Simulation summary

BaSbO2F (space group Cmcm) / r2SCAN / electron mass (along c) 0.49 m_e / electron mass (along a) 0.80 m_e / electron mass (along b) 28 m_e
Fe7Si2O12 (space group C2/c) / r²SCAN+U / electron mass (along a) 2.4 m_e / electron mass (along b) 2.5 m_e
Zr2Ag3Al2 (space group Cmmm) / r2SCAN / interband ε2 (3 eV) 11 / interband ε2 (5 eV) 7.6
Na3La3SnS8 (space group R-3m) / r²SCAN+rVV10 / energy above hull 71 meV/atom / cohesive energy 4.72 eV/atom / density 3.70 g/cm³ / formation energy with spin-orbit coupling -1.772 eV/atom
Li2ClBr (space group P-4m2) / PBEsol / theoretical widest gap near the Fermi level 5.096 eV / theoretical gap between filled and empty levels 5.096 eV
YScCu (space group Pnma) / r2SCAN / plasma frequency 1.91 eV / rms Fermi velocity 2.24 ×10⁵ m/s / resistivity times mean free path 33.1 ×10⁻¹⁶ Ω m² / lowest plasma frequency 1.45 eV / highest plasma frequency 2.55 eV / resistivity times mean free path along best axis 19.3 ×10⁻¹⁶ Ω m²
Ba3ZrSn2O9 (space group P-3m1), electron transport / r²SCAN + spin-orbit coupling / Seebeck coefficient at 600 K (doping 1e+18 per cm³) -452 μV/K / Seebeck coefficient at 600 K (doping 1e+19 per cm³) -259 μV/K / Seebeck coefficient at 600 K (doping 1e+20 per cm³) -98 μV/K
baddeleyite-type NbON (space group P21/c) / Meep, on r²SCAN with the gap of HSE06 / wire-grid extinction ratio at 248 nm 44.4 dB / wire-grid transmittance at 248 nm 38 %
amorphous As38Se37Te25 / r²SCAN+rVV10 (remark: a learned potential made the glass) / density 4.85 g/cm³
barium zinc pyrovanadate (BaZnV2O7) (space group P2_1/c) / r2SCAN / rms displacement along one axis at 0 K (Ba) 0.042 Å / rms displacement along one axis at 0 K (Zn) 0.047 Å / rms displacement along one axis at 0 K (V) 0.042 Å / rms displacement along one axis at 0 K (O) 0.065 Å
P42/mnm MgF2(110) on P213 FeSi(100) / r²SCAN+rVV10 / work of separation 0.611 J/m² / shortest distance across 2.04 Å / interface dipole -0.480 eV
CsTlMoCl6 (space group P312) / r²SCAN + spin-orbit coupling / orbital moments (spins along c, Mo) -0.106 μB / orbital moments (spins along [1 −1 0], Mo) -0.111 μB
Ca3In2As4 (space group Pnnm) / r²SCAN + spin-orbit coupling (remark: The undoped crystal's own electrons and holes change the coefficient by 10 μV/K or more up to 10¹⁸ per cm³ at 900 K, and the second set's often at heavier doping and lower temperature too. Those values hang on the gap, and on giving electrons and holes the same relaxation time. r2SCAN usually makes a gap too narrow. HSE06 gives these bands a gap of 0.82 eV) / undoped Seebeck coefficient (c, 300 K) -836 μV/K / undoped Seebeck coefficient (c, 600 K) -497 μV/K / undoped Seebeck coefficient (c, 900 K) -398 μV/K
Y5Ni2As (space group I4/mcm) / r2SCAN / shear modulus 24 GPa / Young's modulus 66 GPa
Li4Ta3NbO12 (space group R3) / r2SCAN / rms displacement along one axis (Ta, 0 K) 2.7 pm / rms displacement along one axis (Ta, 300 K) 5.6 pm
Zr8C4O (space group P-4m2) / r2SCAN / compliances at 0 K (S11 + S12) 2.63 1/TPa / compliances at 0 K (S13) -0.88 1/TPa / compliances at 0 K (S33) 4.39 1/TPa